DFT results

According to r2SCAN with HSE06 band edges, Zr on Sc's site in ScTiSbO6 [P-31c] (in the growth that favours it most) has a formation energy in the +1 charge state with the Fermi level at the valence band maximum of -2.89 eV and a formation energy in the -1 charge state with the Fermi level at the valence band maximum of 5.11 eV. At the r2SCAN+U level, tetragonal Cs$_2$CuF$_6$Tl [No. 139] shows a ΔE$_f$ of -2.37 eV atom⁻¹. According to r2SCAN+rVV10, Er2TeS2 [Immm] has a κ$_L$ along a at room temperature (BTE, r2SCAN) of 5.12 W m-1 K-1, a r2SCAN lattice thermal conductivity κ$_L$ in the b direction at room temperature from the phonon Boltzmann equation of 4.78 W m-1 K-1, a c-axis lattice thermal conductivity at room temperature from the Boltzmann transport equation with r2SCAN of 2.65 W m-1 K-1, a Λ$_{50}$ at room temperature (phonon BTE, r2SCAN) of 18.8 nm, a r2SCAN-BTE orientationally averaged lattice thermal conductivity at room temperature in the isotopically pure limit of 4.24 W m-1 K-1 and a four-phonon scattering rate of heat-carrying phonons normalized to their total rate at room temperature (Boltzmann equation, r2SCAN functional) of 25.5 %. According to HSE, hexagonal In$_4$Sc$_3$Si$_2$ [No. 189] has a DOS within ~0.2 eV of E$_F$ of 0.418 states/eV per atom. According to PET-MAD-S 1.6 (machine-learned potential), a neutral native phosphorus interstitial (P$_\text{i}$) in orthorhombic ordered InP$_{0.875}$As$_{0.125}$ [No. 47] (pure-element reservoirs, 32-atom supercell) has an E$_f$ of 0.82 eV. According to HSE, the (10$\bar{1}$2) surface of trigonal LaO$_6$SbTi [No. 163] (top layer 2 O, then 2 O and TiSb, from the bulk band edges) has a surface electron affinity χ of 3.51 eV. At the r²SCAN level, tetragonal CaIn$_2$S$_4$ [No. 91] shows an elastic constant C$_{11}$ of 105 GPa, an elastic constant C$_{12}$ of 43.4 GPa, an elastic constant C$_{13}$ of 58.7 GPa, an elastic constant C$_{33}$ of 84.2 GPa, an elastic constant C$_{44}$ of 33.2 GPa and an elastic constant C$_{66}$ of 14.1 GPa. According to HISS+SOC, tetragonal Si$_2$W$_3$ [No. 127] (ε$_{biax}$ = -1% in the (001) plane) has a volume per atom of 13.9 Å^3/atom.